DFT results

At the r²SCAN level, Ba3AlSiH5 (R3m) shows a total magnetic moment per atom of 0.00 μ_B/atom.
At the r²SCAN level, BaPbBr3Cl (Pmn21) shows a total magnetic moment per atom of 0.00 μ_B/atom.
At the GGA-PBEsol level, CsCl-type NiGa shows a total magnetic moment per atom of 0.00 μ_B/atom.
At the r2SCAN+U level, Li2FeF5 (Cm) shows a total magnetic moment per atom of 0.00 μ_B/atom.
According to r2SCAN+rVV10, KCeIO6 (P312) has a total magnetic moment per atom of 0.00 μ_B/atom.
At the GGA-PBE level, Os2Al3 (I4/mmm) shows a total magnetic moment per atom of 0.00 μ_B/atom.
At the r²SCAN level, Li2SiF6 (P321) shows a total magnetic moment per atom of 0.00 μ_B/atom.
According to r2SCAN+rVV10, CsAl2S3Br (C2) has a total magnetic moment per atom of 0.00 μ_B/atom.
According to r2SCANh, WSeS (R3m) has a total magnetic moment per atom of 0.00 μ_B/atom.
According to r²SCAN, Cr2(CN2)3 (R-3c) has a total magnetic moment per atom of 0.55 μ_B/atom.
According to r²SCAN, Pd3Bi2Te2 (P-3m1) has a total magnetic moment per atom of 0.00 μ_B/atom.
According to r²SCAN, full-Heusler Fe2NbGa (Fm-3m) has a total magnetic moment per atom of 0.00 μ_B/atom.
At the r²SCAN level, La3ScO (Pm-3m) shows a total magnetic moment per atom of 0.00 μ_B/atom.
At the r²SCAN level, Y2Ni2Ga (Immm) shows a total magnetic moment per atom of 0.00 μ_B/atom.
According to r2SCAN+U, Mn3Pd2F10 (P21/c) has a total magnetic moment per atom of 0.00 μ_B/atom.
At the r2SCAN+D4 level, GeSiF8 (P-43m) shows a total magnetic moment per atom of 0.00 μ_B/atom.
At the r2SCAN+rVV10 level, Cs2NbO3F (Amm2) shows a total magnetic moment per atom of 0.00 μ_B/atom.
According to r2SCAN+rVV10, CuCdSbSe4 (I-4) has a total magnetic moment per atom of 0.00 μ_B/atom.
At the PW91 level, the (11-20) surface of MnPdTe2 (P-3m1) (6.2 Å film) shows a total magnetic moment per atom of 0.84 μ_B/atom.
According to HSEsol, ZrBrCl (P21/m) has a total magnetic moment per atom of 0.00 μ_B/atom.
According to r²SCAN, Cu4Se3S (P-43m) has a total magnetic moment per atom of 0.00 μ_B/atom.
According to r²SCAN, SrTiGeO5 (Cc) has a total magnetic moment per atom of 0.00 μ_B/atom.
According to r²SCAN, GdHfH4 (P4/mmm) has a total magnetic moment per atom of 1.19 μ_B/atom.
At the r²SCAN level, Li10Cr2N7 (R-3) shows a total magnetic moment per atom of 0.05 μ_B/atom.